Simulation summary

PET-OMat-S (machine-learned potential) gives Nb2Mn (P-3m1) a volume of the unit cell of 94.64 Å³, a number of atoms in the cell of 6 and a volume per atom of 15.77 Å³.

r2SCAN+U predicts that Cu3Sc2AlO6 (P63/mcm) has a volume of the unit cell of 283.0 Å³, a number of formula units Z of 2 and a volume per atom of 11.79 Å³.

DFT (r2SCAN) gives LuAlHfO5 (Amm2) a volume of the unit cell (32 atoms) of 415.1 Å³.

r2SCAN+U predicts that CdCoF6 (R-3) has a volume of the unit cell (hexagonal axes) of 299.8 Å³, a number of atoms in the cell of 24 and a volume per atom of 12.49 Å³.

hybrid DFT (HSE06) predicts that CsNa2PO4 (I-42m) has a volume of the unit cell (16 atoms) of 252.7 Å³ and a volume per atom of 15.79 Å³.

DFT (r2SCAN) predicts that Au4Ti5N4 (R-3m) has a volume of the unit cell (hexagonal axes, Z = 6) of 980.5 Å³.

DFT-PBE gives HfSiO4 (hafnium orthosilicate) (Cmmm) a volume of the unit cell of 123.1 Å³, a number of formula units Z of 2 and a volume per atom of 10.26 Å³.

DFT (r2SCAN) gives ordered AgInSe1.5Te0.5 (C2) a volume of the unit cell of 471.9 Å³, a number of atoms in the cell of 16 and a volume per atom of 29.50 Å³.

DFT (r2SCAN) gives Au2Ga2Bi (P6_3/mmc) a volume of the unit cell (Z = 2) of 219.0 Å³.

PBE+D3(BJ) predicts that o-silicon phosphide has a volume of the unit cell (Z = 24) of 941.5 Å³.

DFT (LDA) predicts that BaSn2Sb2 (P-3m1) has a volume of the unit cell (Z = 1) of 167.2 Å³.

rVV10 gives HfS3 (P21/m) a volume of the unit cell of 168.1 Å³, a number of atoms in the cell of 8 and a volume per atom of 21.02 Å³.

DFT-PBEsol gives Zn3NSb (Pm-3m) a volume of the unit cell (5 atoms) of 75.29 Å³.

MACE-MPA-0 (machine-learned potential) gives CdHgC4N4Se3S (P1) a volume of the unit cell of 352.5 Å³ and a number of atoms in the cell of 14.

TM predicts that antiperovskite Fe3NiN has a volume of the unit cell (Z = 1) of 52.34 Å³ and a volume per atom of 10.47 Å³.

PET-OMat-S+D3(BJ) (machine-learned potential) gives CrSbO4 (chromium antimonate) (Cmcm) (remark: not the ground state) a volume of the unit cell (Z = 4) of 300.0 Å³.